Calculated properties

According to LDA, BiVCl6 (R-3) (+2% uniaxial strain along [0001]) has a volume per atom of 22.3 A^3/atom.